[MACE-MPA-0 (machine-learned potential)] HfZr2Ru3 (space group P4/mmm, tetragonal): minimum optical phonon frequency ω_min at the Γ point (imaginary modes negative) = 73.35 cm⁻¹
[DFT-r2SCAN] Au3Ag4 (space group Immm, orthorhombic), +1.2% [010] uniaxial strain: minimum optical phonon frequency ω_min at the Γ point (imaginary modes negative) = 32.67 cm⁻¹
[r2SCAN+D3(BJ)-ATM] Sr3VPO8 (space group R3m, rhombohedral): minimum optical phonon frequency ω_min at the Γ point (imaginary modes negative) = -60.30 cm⁻¹, mean electronic dielectric constant ε∞ = 3.308, static refractive index n(0) averaged over directions = 1.819, ne − no = 0.007
[DFT-HSE06] Nb2Pd (space group Fmmm, orthorhombic), +1% biaxial strain in (100), no Poisson relaxation: minimum optical phonon frequency ω_min at the Γ point (imaginary modes negative) = 75.19 cm⁻¹
[PET-OMat-S (machine-learned potential)] chalcopyrite CuGaSe2 (space group I-42d, tetragonal), (100) plane strained biaxially by +1%: minimum optical phonon frequency ω_min at the Γ point (imaginary modes negative) = 59.73 cm⁻¹
[DFT-PBEsol] ScPtPd2 (space group P4/mmm, tetragonal): minimum optical phonon frequency ω_min at the Γ point (imaginary modes negative) = 130.2 cm⁻¹
[PET-MAD-S 1.6 (machine-learned potential)] Ta2Ge (space group I4/mmm), on the lattice of Ta2Sn: minimum optical phonon frequency ω_min at the Γ point (imaginary modes negative) = 101.2 cm⁻¹
[SevenNet-0 (machine-learned potential)] Pt2NiSi4 (space group R-3m, rhombohedral): minimum optical phonon frequency ω_min at the Γ point (imaginary modes negative) = -34.92 cm⁻¹
[MACE-MPA-0 (machine-learned potential)] Ag4O3 (space group I4_1/amd, tetragonal): minimum optical phonon frequency ω_min at the Γ point (imaginary modes negative) = 13.69 cm⁻¹
[DFT-PBEsol] BaAl4GeSi2 (space group P4/mmm, tetragonal): minimum optical phonon frequency ω_min at the Γ point (imaginary modes negative) = 71.25 cm⁻¹
[DFT-HSE06] Ag2SbS3 (space group Imm2, orthorhombic) (remark: doubtful: it relaxed to a cell whose proportions differ from the given one's by over 8%): minimum optical phonon frequency ω_min at the Γ point (imaginary modes negative) = 38.66 cm⁻¹
[DFT-r2SCAN] Zn2SeTe (space group R3m, rhombohedral): minimum optical phonon frequency ω_min at the Γ point (imaginary modes negative) = 37.50 cm⁻¹